First-principles data

Al₂O₃-ZrO₂-SiO₂ glass (35.6 mol% ZrO₂ and 16.3 mol% SiO₂, balance Al₂O₃) | r2SCAN+rVV10 (remark: a learned potential made the glass) | density 3.68 g/cm³
RbCdP (space group No. 129) | GGA-PBEsol (remark: without LO-TO splitting) | top optical phonon 248 cm-1